First-principles data

Q: What does r2SCAN+rVV10 give for RaGdCl5 in C2/c?
A: The depth of the opposite-spin VBM below the overall VBM is 0.05 eV and the onset of opposite-spin states above the bottom of the conduction band is 0.93 eV.

Task: estimate the r2SCAN meta-GGA result for laurionite-type lead bromide hydroxide.
Answer: E_above_hull 0.0 meV/atom, cohesive energy of the solid 3.51 eV atom⁻¹, D_calc 6.55 g/cm3 and ΔE_f with SOC -1.100 eV atom⁻¹
Experiment gives it a density of 6.721 g/cm³ (rhombic (laurionite-type, bromolaurionite), single crystal, 292 K, printed as specific gravity).

Task: estimate the r2SCAN meta-GGA result for NaCu3O2 in Ibam.
Answer: Na-site V_zz -0.49 ×10²¹ V/m², quadrupole asymmetry parameter for sodium 0.62, abs(C_Q) for Na 1.24 MHz, Na NQR frequency ν_NQR (highest line) 0.660 MHz, O-site V_zz -4.62 ×10²¹ V/m² and quadrupole asymmetry parameter for oxygen 0.53

Q: What does DFT (PBEsol) give for La4SeS4 in C2/m?
A: The calculated band-gap energy is 0.00 eV.

Task: estimate the r2SCAN meta-GGA result for alpha-PbAlO(BO3).
Answer: constant-volume specific heat capacity at 298 K 0.366 J g⁻¹ K⁻¹

Q: What does r2SCAN meta-GGA give for Ta2Nb2Mn3Fe in Pmm2 ((4+4) SL) (remark: doubtful: differences from other cells or methods may come from unequal k-meshes, smearings or other settings)?
A: The largest atomic spin magnetic moment is 1.659 Bohr magnetons.

Q: What does r2SCAN meta-GGA give for Hf2PdCu in P4/mmm?
A: The abs(C_Q) for Pd is 72.5 MHz, the Pd NQR frequency ν_NQR (highest line) is 21.8 MHz, the Cu-site V_zz is 2.44 ×10²¹ V/m², the quadrupole asymmetry parameter for copper is 0.00, the abs(C_Q) for Cu is 13.0 MHz and the Cu NQR frequency ν_NQR (highest line) is 6.49 MHz.

Q: What does r2SCAN+rVV10 give for Rb3TeSe2 in P-62m?
A: The Te-site V_zz is 85.2 ×10²¹ V/m², the quadrupole asymmetry parameter for tellurium is 0.00, the Se-site V_zz is 62.9 ×10²¹ V/m² and the quadrupole asymmetry parameter for selenium is 0.00.

Q: What does PET-MAD-S 1.6 (machine-learned potential) give for TaNbW10 in P-1?
A: The lowest zone-centre optic mode frequency (negative when imaginary) is 123.8 1/cm.

Task: estimate the r2SCAN+U result for Cu6MgOF11 in P1.
Answer: formation enthalpy -1.95 eV atom⁻¹

Task: estimate the r2SCAN meta-GGA result for Ca3NiGa3Ge2 in P-62m.
Answer: average imaginary part of the interband relative permittivity (800–2500 nm) 24

Q: What does DFT (PBEsol) give for BaSrSn2N4 in I-4 (uniaxially strained by -0.5% along [110])?
A: The calculated band-gap energy is 1.24 eV.